When holmium on the cadmium site in Cd$_{4}$TeSe$_{3}$ (P$\bar{4}$3m, cubic) is calculated with r2SCAN+rVV10 with HSE06 band edges (remark: further charges may be stable; 4f levels left out), the (+/0) charge transition level above the VBM is 1.39 eV and the (+/0) charge transition level below the CBM is 0.01 eV. When a selenium divacancy in 2H-WSe$_{2}$ is calculated with HSE06, the (0/−) charge transition level above the VBM is 1.07 eV and the (0/−) charge transition level below the CBM is 0.38 eV. When Li on Zn's site in ZnTe (P63mc) (site 2b at 1/3 2/3 0.38) is calculated with r2SCAN+rVV10 with HSE06 band edges, the (0/−) charge transition level above the VBM is 0.08 eV and the (0/−) charge transition level below the CBM is 2.25 eV. In experiments on ZnTe (F-43m), the defect level above the valence band is 60.6 meV (for Li, acceptor, Zn site) and the defect level above the valence band is 60.5 meV (for Li, acceptor). When Sn on Hf's site next to Ta on Hf's site in monoclinic HfO2 (P21/c) is calculated with HSE06 (remark: some electrons of Sn_Hf–Ta_Hf(-2) may be the host's own), the (−/2−) charge transition level above the VBM is 4.99 eV and the (−/2−) charge transition level below the CBM is 0.70 eV. When fluorine on the oxygen site in beta-VAgO$_{3}$ (Cm, monoclinic) (site 2a: 0.29 0 0.62) is calculated with HSE06 (remark: further charges may be stable), the (+/0) charge transition level above the VBM is 1.13 eV and the (+/0) charge transition level below the CBM is 1.72 eV. When phosphorus on the selenium site in As$_{2}$Se$_{3}$ (P$\bar{1}$, triclinic) (atomic position 2i: 0.23, 0.38, 0.24) is calculated with r2SCAN+rVV10 with HSE06 band edges, the (+/0) charge transition level above the VBM is 0.45 eV, the (+/0) charge transition level below the CBM is 1.46 eV, the (0/−) charge transition level above the VBM is 0.85 eV and the (0/−) charge transition level below the CBM is 1.05 eV. We ran r2SCAN with HSE06 band edges on a vacancy on the beryllium sublattice in BeCdS$_{2}$ (Pna2$_{1}$, orthorhombic) (remark: further charges may be stable) and found that its (2+/0) charge transition level above the VBM is 0.71 eV, its (2+/0) charge transition level below the CBM is 2.89 eV, its (−/2−) charge transition level above the VBM is 1.52 eV and its (−/2−) charge transition level below the CBM is 2.07 eV. When bismuth on the zirconium site in monoclinic ZrO$_{2}$ is calculated with HSE06 (remark: further charges may be stable), the (+/−) charge transition level above the VBM is 1.90 eV and the (+/−) charge transition level below the CBM is 3.36 eV. When interstitial hydrogen in Lu$_{2}$SiO$_{5}$ (P2$_{1}$/c, monoclinic) is calculated with HSE06, the (+/−) charge transition level above the VBM is 4.18 eV and the (+/−) charge transition level below the CBM is 2.17 eV. When a vacancy on the copper sublattice in Al$_{2}$CuAgS$_{4}$ (I$\bar{4}$2m, tetragonal) is calculated with HSE06, the (0/−) charge transition level above the VBM is 0.25 eV and the (0/−) charge transition level below the CBM is 2.33 eV. We ran HSE06 on Sr on Hf's site next to W on Hf's site in HfZrO4 (Pc) (an ordered alloy) (remark: the host may rearrange around Sr_Hf–W_Hf(+3); the host may rearrange around Sr_Hf–W_Hf(+2)) and found that its (3+/2+) charge transition level above the VBM is 0.43 eV and its (3+/2+) charge transition level below the CBM is 5.16 eV. When a vacancy on the lithium sublattice in LiB$_{13}$C$_{2}$ (Imma, orthorhombic) is calculated with r2SCAN with HSE06 band edges, the (0/−) charge transition level above the VBM is 0.16 eV and the (0/−) charge transition level below the CBM is 3.23 eV. When Zr on Sc's site in Lu3ScO6 (R-3) (site 3b at 0 0 0.5) is calculated with r2SCAN with HSE06 band edges (remark: further charges may be stable), the (+/0) charge transition level above the VBM is 5.14 eV, the (+/0) charge transition level below the CBM is 0.81 eV, the (0/−) charge transition level above the VBM is 5.34 eV, the (0/−) charge transition level below the CBM is 0.61 eV and the (−/3−) charge transition level above the VBM is 5.91 eV. We ran HSE06 on a native calcium interstitial in orthorhombic Ca$_{2}$Si (remark: further charges may be stable) and found that its (2+/+) charge transition level above the VBM is 0.68 eV, its (2+/+) charge transition level below the CBM is 0.03 eV, its (+/0) charge transition level above the VBM is 0.71 eV and its (+/0) charge transition level below the CBM is 0.00 eV. When a native carbon interstitial in 4H-SiC is calculated with r2SCAN with HSE06 band edges, the (2+/+) charge transition level above the VBM is 1.11 eV, the (2+/+) charge transition level below the CBM is 2.04 eV, the (+/0) charge transition level above the VBM is 1.60 eV, the (+/0) charge transition level below the CBM is 1.55 eV, the (0/−) charge transition level above the VBM is 2.76 eV and the (0/−) charge transition level below the CBM is 0.38 eV. We ran DD-RSH-CAM on Nb on W's site in Ca3WO6 (P21/c) (remark: further charges may be stable) and found that its (+/−) charge transition level above the VBM is 2.20 eV and its (+/−) charge transition level below the CBM is 3.98 eV. When tungsten on the niobium site in NbCuO$_{3}$ (C2/m, monoclinic) (atomic position 4i: 0.25, 0, 0.73) is calculated with DD-RSH-CAM (remark: further charges may be stable), the (+/0) charge transition level above the VBM is 1.80 eV and the (+/0) charge transition level below the CBM is 1.32 eV. When a native erbium interstitial in double perovskite ErNaCs$_{2}$Cl$_{6}$ is calculated with HSE06 (remark: 4f levels left out), the (+/0) charge transition level above the VBM is 5.46 eV and the (+/0) charge transition level below the CBM is 1.26 eV. When zirconium on the terbium site in TbPO$_{4}$ (I4$_{1}$/amd, tetragonal) is calculated with HSE06 (remark: 4f levels left out), the (+/0) charge transition level above the VBM is 5.01 eV, the (+/0) charge transition level below the CBM is 2.87 eV, the (0/−) charge transition level above the VBM is 7.14 eV and the (0/−) charge transition level below the CBM is 0.74 eV. When a vacancy on the oxygen sublattice in CaOHCl (P6$_{3}$mc, hexagonal) is calculated with r2SCAN with HSE06 band edges (remark: further charges may be stable), the (2+/0) charge transition level above the VBM is 2.46 eV and the (2+/0) charge transition level below the CBM is 4.43 eV. When the complex formed by carbon on the nitrogen site and fluorine on the nitrogen site in α-GaN is calculated with r2SCAN, the (2+/+) charge transition level above the VBM is -0.28 eV and the (+/−) charge transition level above the VBM is 2.44 eV. When Zr on La's site in LaBiCu2O2S2 (P4mm) is calculated with DD-RSH-CAM, the (+/0) charge transition level above the VBM is 1.76 eV and the (+/0) charge transition level below the CBM is 0.00 eV. We ran HSE06 on the complex formed by carbon on the nitrogen site and lithium on the aluminum site in wurtzite AlN (P6$_{3}$mc, hexagonal) (remark: C_N–Li_Al(+4) can rearrange into a lower defect; C_N–Li_Al(+4) may not be converged; C_N–Li_Al(+3) can rearrange into a lower defect; C_N–Li_Al can rearrange into a lower defect) and found that its (4+/3+) charge transition level above the VBM is 0.79 eV and its (4+/3+) charge transition level below the CBM is 4.81 eV. We ran DD-RSH-CAM on interstitial H in CsCdBr3 (P63/mmc) and found that its (+/−) charge transition level above the VBM is 3.68 eV and its (+/−) charge transition level below the CBM is 2.06 eV. We ran HSE06 on nitrogen on the selenium site in BaSe$_{3}$ (P$\bar{4}$2$_{1}$m, tetragonal) (2c (0, 0.5, 0.17)) and found that its (+/0) charge transition level above the VBM is 0.20 eV, its (+/0) charge transition level below the CBM is 1.72 eV, its (0/−) charge transition level above the VBM is 1.19 eV and its (0/−) charge transition level below the CBM is 0.72 eV. We ran DD-RSH-CAM on zirconium on the lutetium site in LuNaS$_{2}$ (R$\bar{3}$m, rhombohedral) (remark: further charges may be stable) and found that its (+/0) charge transition level above the VBM is 2.93 eV, its (+/0) charge transition level below the CBM is 1.08 eV, its (0/−) charge transition level above the VBM is 3.67 eV and its (0/−) charge transition level below the CBM is 0.33 eV. We ran HSE06 on a vacancy on the molybdenum sublattice in BaMo$_{4}$O$_{16}$P$_{2}$ (I$\bar{4}$2m, tetragonal) and found that its (3−/4−) charge transition level above the VBM is 3.13 eV and its (3−/4−) charge transition level below the CBM is 0.08 eV. When La vacancy in LaAlO3 (Cmcm) (site 4a at 0 0 0) is calculated with r2SCAN with HSE06 band edges, the (2−/3−) charge transition level above the VBM is 2.40 eV and the (2−/3−) charge transition level below the CBM is 3.68 eV. When a tin-on-bismuth antisite defect in SnBiBS$_{4}$ (P2$_{1}$, monoclinic) is calculated with DD-RSH-CAM (remark: further charges may be stable), the (+/−) charge transition level above the VBM is 0.41 eV and the (+/−) charge transition level below the CBM is 1.81 eV. When a native niobium interstitial in NbLaO$_{4}$ (I4$_{1}$/a, tetragonal) is calculated with HSE06, the (2+/+) charge transition level above the VBM is 3.49 eV, the (2+/+) charge transition level below the CBM is 2.29 eV, the (+/0) charge transition level above the VBM is 4.41 eV, the (+/0) charge transition level below the CBM is 1.36 eV, the (0/−) charge transition level above the VBM is 4.67 eV and the (0/−) charge transition level below the CBM is 1.10 eV. We ran DD-RSH-CAM on interstitial hydrogen in hexagonal Al$_{2}$BaO$_{4}$ (P6$_{3}$, hexagonal) and found that its (+/−) charge transition level above the VBM is 5.52 eV and its (+/−) charge transition level below the CBM is 2.52 eV. We ran r2SCAN on the complex formed by hafnium on the yttrium site and interstitial hydrogen in C-type Y$_{2}$O$_{3}$ and found that its (2+/0) charge transition level above the VBM is 2.39 eV and its (0/−) charge transition level above the VBM is 4.53 eV.